Computed values

orthorhombic SrZnOSe (P2₁2₁2₁)
functional: r2SCAN
volume per atom: 20.3 Å3/atom

orthorhombic CoCr₂SeS₃ (Imm2)
functional: r2SCAN
remark: without LO-TO splitting
highest-frequency Γ mode without LO–TO splitting: 370 cm⁻¹